Computed values

compound & symmetry & case & functional & surface EA [eV] \\
\hline
Rb$_2$KOCl & Cmcm & (110) slab, 3.9 Å film & HSE12s & 0.95 \\
2H-WTe2 & P63/mmc & sheet, 2 layers & HSE06 & 3.56 \\